{"formula": "Ti6C2O", "sg": "P42/mnm", "xc": "DFT-r2SCAN", "plasma frequency [eV]": 3.05, "rms Fermi velocity [×10⁵ m/s]": 2.96, "resistivity times mean free path [×10⁻¹⁶ Ω m²]": 16.3, "lowest plasma frequency [eV]": 2.75, "highest plasma frequency [eV]": 3.57, "resistivity times mean free path along best axis [×10⁻¹⁶ Ω m²]": 12.0}
{"formula": "Tl2SbSe3", "sg": "C2/m", "xc": "r2SCAN+rVV10", "plasma frequency [eV]": 0.40, "rms Fermi velocity [×10⁵ m/s]": 2.54, "resistivity times mean free path [×10⁻¹⁶ Ω m²]": 830, "lowest plasma frequency [eV]": 0.36, "highest plasma frequency [eV]": 0.45, "resistivity times mean free path along best axis [×10⁻¹⁶ Ω m²]": 677}
{"formula": "Sn2GaCa2", "sg": "P4/mbm", "xc": "DFT-r2SCAN", "plasma frequency [eV]": 4.31, "rms Fermi velocity [×10⁵ m/s]": 6.82, "resistivity times mean free path [×10⁻¹⁶ Ω m²]": 19.3, "lowest plasma frequency [eV]": 3.23, "highest plasma frequency [eV]": 4.76, "resistivity times mean free path along best axis [×10⁻¹⁶ Ω m²]": 17.3}
{"formula": "LuPdIn", "sg": "P-62m", "xc": "DFT-r2SCAN", "plasma frequency [eV]": 4.03, "rms Fermi velocity [×10⁵ m/s]": 4.23, "resistivity times mean free path [×10⁻¹⁶ Ω m²]": 15.2, "lowest plasma frequency [eV]": 3.35, "highest plasma frequency [eV]": 5.13, "resistivity times mean free path along best axis [×10⁻¹⁶ Ω m²]": 9.49}
{"formula": "SnZn12Mg16", "sg": "Cm", "xc": "DFT-r2SCAN", "plasma frequency [eV]": 3.84, "rms Fermi velocity [×10⁵ m/s]": 5.65, "resistivity times mean free path [×10⁻¹⁶ Ω m²]": 20.6, "lowest plasma frequency [eV]": 3.40, "highest plasma frequency [eV]": 4.16, "resistivity times mean free path along best axis [×10⁻¹⁶ Ω m²]": 18.4}
{"formula": "Sn2PdNiBa", "sg": "I-4m2", "xc": "DFT-r2SCAN", "plasma frequency [eV]": 4.40, "rms Fermi velocity [×10⁵ m/s]": 5.10, "resistivity times mean free path [×10⁻¹⁶ Ω m²]": 14.0, "lowest plasma frequency [eV]": 3.98, "highest plasma frequency [eV]": 4.60, "resistivity times mean free path along best axis [×10⁻¹⁶ Ω m²]": 11.9}
{"formula": "Ag2GaAl6", "sg": "Immm", "xc": "DFT-r2SCAN", "plasma frequency [eV]": 8.67, "rms Fermi velocity [×10⁵ m/s]": 11.3, "resistivity times mean free path [×10⁻¹⁶ Ω m²]": 8.00, "lowest plasma frequency [eV]": 7.92, "highest plasma frequency [eV]": 9.49, "resistivity times mean free path along best axis [×10⁻¹⁶ Ω m²]": 6.64}
{"formula": "Al4Cu15Si", "sg": "P4/mmm", "xc": "DFT-r2SCAN", "plasma frequency [eV]": 7.60, "rms Fermi velocity [×10⁵ m/s]": 9.79, "resistivity times mean free path [×10⁻¹⁶ Ω m²]": 8.63, "lowest plasma frequency [eV]": 7.10, "highest plasma frequency [eV]": 7.84, "resistivity times mean free path along best axis [×10⁻¹⁶ Ω m²]": 8.08}